Computed values

Calculations on Mg2PtSn2 (space group P-1) with DFT-r2SCAN yield a bare conduction-electron plasma energy Ep of 4.49 eV, a lowest principal unscreened plasma frequency of 3.46 eV, an energy of the lowest-lying plasmon of 14.05 eV, an absorptance averaged over the solar spectrum in the opaque limit of 42 %, a daylight transmission at 10 nm thickness of 23 % and a hyperbolic bandwidth of 0.00 eV.
With DFT-r2SCAN, we obtain for Sc3Mg2Cu3 (space group Immm) an optical reflectivity R at 450 nm of 42 %, an optical reflectivity R at 550 nm of 56 %, an optical reflectivity R at 633 nm of 62 % and an optical reflectivity R at 650 nm of 63 %.
With r²SCAN+rVV10, we obtain for Sr3BiP (space group Pnma) (at 300 K) a Λ_median of heat-carrying phonons of 5.1 nm, a median group velocity vg of the heat carriers of 1.4 km s⁻¹ and a τ_median of heat-conducting phonons of 4.9 ps.
With r²SCAN shifted to the HSE06 gap, we obtain for SrTa2O6 (space group C2/m) a refractive index in the long-wavelength limit of 1.90, an electronic contribution to the dielectric constant of 3.62, a 589 nm refractive index of 1.93, a long-wavelength birefringence of 0.131, a birefringence at 589 nm of 0.139 and an Abbe number of 41.
Calculations on CrMoF7 (space group C2) with HSE06+D3 yield a volume per atom of 12.9 Å^3/atom.
Calculations on Bi2CuSbO6 (space group P21/c) with r²SCAN with HSE06 band edges yield an n-type pinning energy below the conduction band minimum of 1.93 eV.
Calculations on SrCaGaSn (space group Amm2) with DFT-r2SCAN yield an electric field gradient Vzz at Sr of 2.40 ×10²¹ V/m², an EFG asymmetry parameter η at the Sr site of 0.18, a size of the Sr NMR quadrupolar coupling CQ of 17.7 MHz, a highest pure quadrupole resonance frequency of strontium of 2.94 MHz, an electric field gradient Vzz at Ca of -0.62 ×10²¹ V/m² and an EFG asymmetry parameter η at the Ca site of 0.72.
Calculations on TiGeO4 (space group P2/c) with r²SCANh yield a volume per atom of 9.6 Å^3/atom.
With DFT-r2SCAN, we obtain for Y4GeSe3 (space group Cmmm) an optical absorption per unit volume of a small spherical particle in water between 400 and 700 nm of 17 μm²/μm³ and an optical absorption per unit volume of a small spherical particle in water between 700 and 1350 nm of 20 μm²/μm³.
With DFT-r2SCAN, we obtain for α-Bi(SeO3)Cl an average frequency weighted by the Bi partial VDOS of 91 cm-1, an average frequency weighted by the Se partial VDOS of 245 cm-1, an average frequency weighted by the Cl partial VDOS of 146 cm-1 and an average frequency weighted by the O partial VDOS of 409 cm-1.
With r²SCAN with HSE06 band edges, we obtain for Cr on Zn's site in ZnWO4 (space group P2/c) (in the growth that favours it most) (remark: further charges may be stable) an E_form at the VBM (q = +4) of -5.70 eV, an E_form at the VBM (q = +3) of -5.22 eV, an E_form at the VBM (q = +2) of -4.36 eV, an E_form at the VBM (q = +1) of -3.10 eV and an E_form at the VBM (q = 0) of 0.63 eV.
Calculations on MgYCu4 (space group F-43m) with DFT-r2SCAN yield a lowest optical phonon frequency at Γ (imaginary shown as negative) of 127.1 cm-1.
With DFT-r2SCAN, we obtain for ZnB2SiO6 (space group R-3) an electron band mass of 0.66 m₀.
Calculations on BaSb2B2O7 (space group R32) (at 300 K) with DFT-r2SCAN yield a frequency at which the normalised accumulated lattice thermal conductivity for 100 nm crystallites reaches 50% of 61 cm-1.
With a thermal average over PBEsol's bands (fitted to HSE06's), we obtain for cubic spinel CdIn2O4 a conduction-band conductivity mass m*σ based on HSE06 band energies of 0.233 m₀.
With DFT-r2SCAN, we obtain for LaCu6Ga4 (space group P-6m2) a lanthanum 5d occupation number per atom of 2.5, a normalized first moment of the occupied La 5d projected density of states about EF of -2.32 eV, a lanthanum 4f occupation number per atom of 0.1, a normalized first moment of the occupied La 4f projected density of states about EF of -1.96 eV, a copper 3d occupation number per atom of 9.7 and a normalized first moment of the occupied Cu 3d projected density of states about EF of -3.26 eV.
Calculations on BaMgSbF (space group P4/nmm) with DFT-PBEsol yield a heat of formation of -1.99 eV per atom.
Calculations on Na3CuTi3S8 (space group R-3m) with DFT-r2SCAN yield an electronic density of states at the Fermi level N(EF) of 0.39 per eV per atom.
Calculations on SrSc3As3 (space group C2/m) with DFT-r2SCAN (remark: the magnetic order is undecided) yield a site magnetic moment (max.) of 0.07 μ_B, a spontaneous magnetization of 0.01 T, an abs(P(EF)) of 9 % and a lowest energy among non-FM spin configurations, referenced to FM of 0.0 meV per magnetic atom.
Calculations on CaCo2Si2 (space group I4/mmm) with DFT-r2SCAN yield a volume per atom of 14.8 Å^3/atom.
With r²SCAN+rVV10, we obtain for Sr6BiSb2As (space group P21/c) a Pugh's ratio B/G of 2.52, a vl of 3.18 km s⁻¹, a sound velocity vT (shear mode) of 1.62 km s⁻¹, a Debye sound velocity vD of 1.82 km s⁻¹, a θD of 159 K and a lower limit of lattice thermal conductivity of 0.31 W/mK.
Calculations on Sr2AgF7 (space group P-1) with DFT-r2SCAN yield a volume per atom of 14.4 Å^3/atom.
Calculations on an O interstitial in GaAlO3 (space group R32) with r²SCAN with HSE06 band edges (remark: further charges may be stable) yield an emission linewidth at 300 K for hole capture by the -2 charge state of 0.78 eV.
With DFT-r2SCAN, we obtain for Cs2RbYF6 (space group P-1) a DOS effective mass md* of the conduction band of 0.49 m₀, a conduction band effective density of states Nc at 300 K of 8.6e+18 cm^-3, a gap to the next-higher conduction band of 1.18 eV, an effective hole mass of 14 m₀, a hole density-of-states effective mass of 13 m₀ and a valence-band effective DOS at 300 K of 1.1e+21 cm^-3.